rhombohedral Rb4Np3PuS8 in R-3m, no. 166, 237Np nuclear gamma resonance (NGR) spectrum by r²SCAN+rVV10 → δIS (Np, rel. to NpAl2) 23 mm/s
orthorhombic NpCo2B6 in Immm, no. 71, 237Np nuclear gamma resonance (NGR) spectrum by DFT (r2SCAN) → δIS (Np, rel. to NpAl2) 6 mm/s